Computed values

compound; space group; theory; ab-plane hole mass [m_e]; hole effective mass along c [m_e]
PtS2; R-3m; r²SCAN+rVV10; 1.0; 2.1